Computed values

| Compound | Space group | Method | Result |
|---|---|---|---|
| Bi4Ga4Se8TeS3 | Pm | PET-MAD-S 1.6+D3(BJ) (machine-learned potential) | volume of the conventional unit cell 537.5 Å³; number of formula units Z 1 |
| GaAl2As2Sb | I-4m2, no. 119 | DFT-r2SCAN | volume of the conventional unit cell 299.9 Å³; number of atoms in the cell 12 |